Simulation summary

| Formula | Space group | Method | Largest linear electro-optic coefficient [pm/V] | Maximum electro-optic figure of merit n³r [pm/V] | Maximum electro-optic figure of merit n³r/ε (ε along the field) [pm/V] |
|---|---|---|---|---|---|
| BaAl4O7 | Pmn21, #31 | r2SCAN | 2.57 | 12.1 | 1.19 |
| cristobalite-like boron orthophosphate | - | r2SCAN | 0.79 | 3.19 | 0.67 |
| Ba2(NO3)(OH)3 | P-62m | r2SCAN | 0.43 | 2.03 | 0.26 |